DFT results

Crystal & Symmetry & System & Functional & Remark & Result & experimental value \\
\hline
tetragonal Sc2MoAg & P4/mmm, No. 123 & - & DFT-r2SCAN & - & energy above hull 141 meV/atom; cohesive energy 4.14 eV/atom; states at Fermi level 0.81 per eV per atom; unenhanced Sommerfeld coefficient 7.60 mJ/(mol K²); density 6.39 g/cm³ & - \\
tetragonal CoPt4Ni & P4/mmm, No. 123 & - & PBEsol+DMFT & - & electronic heat capacity coefficient γ 69.30 mJ/(mol K²) & - \\
cubic IrCo7 & Fm-3m, No. 225 & - & PBEsol+DMFT & - & electronic heat capacity coefficient γ 103.28 mJ/(mol K²) & - \\
Nb2Pd & Fmmm & (100) surface, 3.6 Å film & PBEsol+DMFT & - & electronic heat capacity coefficient γ 11.280 mJ/(mol K²) & - \\
FeCoRuGa & F-43m & - & DFT-r2SCAN & - & energy above hull 55 meV/atom; cohesive energy 4.85 eV/atom; states at Fermi level 0.58 per eV per atom; unenhanced Sommerfeld coefficient 5.48 mJ/(mol K²); density 9.50 g/cm³ & - \\
orthorhombic W3Cr13 & Amm2, No. 38 & - & DFT-r2SCAN & - & energy above hull 110 meV/atom; cohesive energy 4.22 eV/atom; states at Fermi level 0.16 per eV per atom; unenhanced Sommerfeld coefficient 6.1 mJ/(mol K²); density 9.51 g/cm³; formation energy with spin-orbit coupling 0.115 eV/atom & - \\
monoclinic VSn2Se6 & C2/m, No. 12 & uniaxial [010] strain of +1% & PBEsol+DMFT & - & electronic heat capacity coefficient γ 32.769 mJ/(mol K²) & - \\
permingeatite (Cu3SbSe4) & - & - & r²SCAN, quasi-harmonic to first order, at constant pressure, with the electrons' part, if any & - & heat capacity at constant pressure at 300 K by r2SCAN 196.0 J/(mol K) & heat capacity = 201 J/(mol K) (298 K) \\
tetragonal YSc5Ni4 & P4/mmm, No. 123 & - & DFT-r2SCAN & - & energy above hull 40 meV/atom; cohesive energy 4.63 eV/atom; states at Fermi level 0.87 per eV per atom; unenhanced Sommerfeld coefficient 20.6 mJ/(mol K²); density 5.02 g/cm³ & - \\
monoclinic Zr3NiPd3As4 & Pm, No. 6 & - & DFT-r2SCAN & - & energy above hull 19 meV/atom; cohesive energy 5.04 eV/atom; states at Fermi level 0.12 per eV per atom; unenhanced Sommerfeld coefficient 3.0 mJ/(mol K²); density 8.07 g/cm³ & - \\
monoclinic Ca2Fe9O13 & C2/m, No. 12 & - & r²SCAN+U & - & energy above hull 27 meV/atom; states at Fermi level 0.14 per eV per atom; unenhanced Sommerfeld coefficient 7.7 mJ/(mol K²); density 5.13 g/cm³ & - \\
orthorhombic CaPdBi(100) surface & Pnma, No. 62 & 7.4 Å thick layer & PBEsol+DMFT & - & electronic heat capacity coefficient γ 3.846 mJ/(mol K²) & - \\
monoclinic Sc4Ta2Ge3C3 & C2/c, No. 15 & - & DFT-r2SCAN & - & energy above hull 65 meV/atom; cohesive energy 6.34 eV/atom; states at Fermi level 0.32 per eV per atom; unenhanced Sommerfeld coefficient 9.1 mJ/(mol K²); density 7.08 g/cm³; formation energy with spin-orbit coupling -0.796 eV/atom & - \\
cubic YMg3Pt4Sb4 & P-43m, No. 215 & - & DFT-PBEsol & - & mean linear thermal expansion coefficient at 300 K 11.06 10⁻⁶/K; mean Grüneisen parameter at 300 K 1.841; heat capacity at constant pressure at 300 K 293.9 J/(mol K); entropy at 298.15 K 448.9 J/(mol K) & - \\
monoclinic Fe2CoNi8 & C2/m, No. 12 & - & DFT-r2SCAN & - & energy above hull 33 meV/atom; cohesive energy 4.73 eV/atom; states at Fermi level 0.80 per eV per atom; unenhanced Sommerfeld coefficient 20.9 mJ/(mol K²); density 8.98 g/cm³ & - \\
orthorhombic K2VAs2 & Ibam, No. 72 & - & r²SCAN+rVV10 & - & isochoric heat capacity (50 K) 49.5 J/(mol K); isochoric heat capacity (100 K) 87.5 J/(mol K); isochoric heat capacity (200 K) 111.5 J/(mol K); isochoric heat capacity (298 K) 118.5 J/(mol K); isochoric heat capacity (600 K) 123.0 J/(mol K); isochoric heat capacity (1000 K) 124.0 J/(mol K) & - \\
orthorhombic Yb2Pt & Pnma, No. 62 & - & DFT-r2SCAN & - & energy above hull 0.0 meV/atom; cohesive energy 4.24 eV/atom; states at Fermi level 0.68 per eV per atom; unenhanced Sommerfeld coefficient 4.83 mJ/(mol K²); density 12.29 g/cm³; formation energy with spin-orbit coupling -1.001 eV/atom & - \\
α-CsCl & Pm-3m & - & r²SCAN+rVV10 & - & isochoric heat capacity (50 K) 30.0 J/(mol K); isochoric heat capacity (100 K) 43.0 J/(mol K); isochoric heat capacity (200 K) 48.0 J/(mol K); isochoric heat capacity (298 K) 49.0 J/(mol K); isochoric heat capacity (600 K) 49.6 J/(mol K); isochoric heat capacity (1000 K) 49.8 J/(mol K) & heat capacity = 52.46 J/(mol K) (CsCl structure, 299 K) \\
trigonal Sr3STe2 & P-3m1, No. 164 & - & PET-OMAD-S (machine-learned potential) & - & lowest optical phonon at the zone centre (negative if imaginary) 67.24 cm⁻¹; mean linear thermal expansion coefficient at 300 K 17.68 10⁻⁶/K; thermal expansion coefficient across the c axis at 300 K 23.78 10⁻⁶/K; thermal expansion coefficient along the c axis at 300 K 5.469 10⁻⁶/K; mean Grüneisen parameter at 300 K 1.692; heat capacity at constant pressure at 300 K 149.46 J/(mol K) & - \\
RuPt & P4/mmm & - & PET-OMAD-S (machine-learned potential) & - & mean linear thermal expansion coefficient at 300 K 8.172 10⁻⁶/K; mean Grüneisen parameter at 300 K 2.641; heat capacity at constant pressure at 300 K 48.48 J/(mol K); entropy at 298.15 K 67.58 J/(mol K) & - \\
Zr4CoIr & I422 & - & DFT-r2SCAN & - & energy above hull 43 meV/atom; cohesive energy 6.21 eV/atom; states at Fermi level 0.93 per eV per atom; unenhanced Sommerfeld coefficient 13.20 mJ/(mol K²); density 8.73 g/cm³; formation energy with spin-orbit coupling -0.448 eV/atom & - \\
tetragonal TaRh2Cu & P4/mmm, No. 123 & - & DFT-r2SCAN & - & energy above hull 0.0 meV/atom; cohesive energy 6.18 eV/atom; states at Fermi level 0.14 per eV per atom; unenhanced Sommerfeld coefficient 1.36 mJ/(mol K²); density 13.35 g/cm³; formation energy with spin-orbit coupling -0.495 eV/atom & - \\
tetragonal Hf3CoRu2 & P4/mmm, No. 123 & - & DFT-r2SCAN & - & energy above hull 17 meV/atom; cohesive energy 6.76 eV/atom; states at Fermi level 0.38 per eV per atom; unenhanced Sommerfeld coefficient 5.40 mJ/(mol K²); density 13.3 g/cm³; formation energy with spin-orbit coupling -0.707 eV/atom & - \\
tetragonal ordered InP0.8As0.2 & I-4m2, No. 119 & - & DFT-r2SCAN & - & lowest optical phonon at the zone centre (negative if imaginary) 50.24 cm⁻¹; mean linear thermal expansion coefficient at 300 K 4.272 10⁻⁶/K; mean Grüneisen parameter at 300 K 0.589; heat capacity at constant pressure at 300 K 45.74 J/(mol K); entropy at 298.15 K 67.38 J/(mol K) & - \\
tetragonal B2AsP & I-42d, No. 122 & - & DFT-r2SCAN & - & vibrational entropy (50 K) 1.2 J/(mol K); vibrational entropy (100 K) 8.0 J/(mol K); vibrational entropy (200 K) 28.8 J/(mol K); vibrational entropy (298 K) 50.0 J/(mol K); vibrational entropy (600 K) 103.6 J/(mol K); vibrational entropy (1000 K) 150.4 J/(mol K) & - \\
amorphous Si-B-P-O (cation ratio Si:B:P = 50:35:15) & - & - & r²SCAN+rVV10 & a learned potential made the glass & vibrational entropy at 300 K 1.65 k_B per atom; zero-point energy 113 meV/atom & - \\
rhombohedral Sc2CBi & R-3m, No. 166 & - & DFT-r2SCAN & - & energy above hull 10 meV/atom; cohesive energy 5.26 eV/atom; states at Fermi level 0.28 per eV per atom; unenhanced Sommerfeld coefficient 2.64 mJ/(mol K²); density 6.84 g/cm³; formation energy with spin-orbit coupling -0.755 eV/atom & - \\
orthorhombic La12MgGe5 & Immm, No. 71 & - & DFT-r2SCAN & - & energy above hull 98 meV/atom; cohesive energy 4.35 eV/atom; states at Fermi level 0.86 per eV per atom; unenhanced Sommerfeld coefficient 36.7 mJ/(mol K²); density 5.95 g/cm³ & - \\
Hf4ZrTiN2 & Cmmm & 1 + 1 superlattice & PBEsol+DMFT & - & electronic heat capacity coefficient γ 10.960 mJ/(mol K²) & - \\
LaNiO2 & P4/mmm & - & PBEsol+DMFT & doubtful: the differences between the cells may be largely numerical noise or rounding & electronic heat capacity coefficient γ 24.120 mJ/(mol K²) & - \\
orthorhombic Sr2CoPdAs4 & Amm2, No. 38 & - & DFT-r2SCAN & - & energy above hull 58 meV/atom; cohesive energy 3.76 eV/atom; states at Fermi level 0.33 per eV per atom; unenhanced Sommerfeld coefficient 6.24 mJ/(mol K²); density 6.29 g/cm³ & - \\
Mg2Ga2S5 & P-3m1 & - & r²SCAN+rVV10 & - & isochoric heat capacity (50 K) 38.7 J/(mol K); isochoric heat capacity (100 K) 102.6 J/(mol K); isochoric heat capacity (200 K) 174.6 J/(mol K); isochoric heat capacity (298 K) 198.9 J/(mol K); isochoric heat capacity (600 K) 217.8 J/(mol K); isochoric heat capacity (1000 K) 222.3 J/(mol K) & - \\